Simulation summary

Calculations on SiS (space group Cmc21) with rVV10 yield a longest distance from S to its first shell of neighbours of 2.180 Å.